When HfZr2Rh3 (No. 71) is calculated with PBEsol, the cell volume V (Z = 2) is 210.0 Å³. We ran PBEsol on Mg2TiO4 (C2/m) and found that its conventional cell volume is 161.6 Å³ and its number of atoms in the cell is 14. When chalcopyrite CuFeS2 is calculated with r2SCAN, the unit cell volume (16 atoms) is 287.2 Å³. When LaCoZnGa2 (No. 119) is calculated with HSE06, the volume of the unit cell is 194.6 Å³ and the number of formula units Z is 2. When BaSrTa2O6 (No. 123) is calculated with PBEsol, the unit cell volume is 132.2 Å³ and the number of formula units Z is 1. We ran PBE on MnV2O6 (No. 12) and found that its unit cell volume (Z = 2) is 245.2 Å³. When LiO2 (P42/mnm) is calculated with r2SCAN, the unit cell volume is 57.30 Å³ and the number of atoms in the cell is 6. When CaWO4 (I41/a) is calculated with PET-OMat-S (machine-learned potential), the unit cell volume is 325.6 Å³ and the number of atoms in the cell is 24.